{"formula": "BaCaMnF7", "sg": "P2_1/c", "xc": "r2SCAN+U", "distance to the next valence band of its spin [eV]": 0.00}
{"formula": "KCuP2O6", "sg": "C2/c", "xc": "r2SCAN shifted to the HSE06 gap", "refractive index at long wavelengths": 1.59, "electronic permittivity": 2.53, "refractive index at 589 nm": 1.61, "birefringence at long wavelengths": 0.032, "birefringence at 589 nm": 0.034, "Abbe number": 59}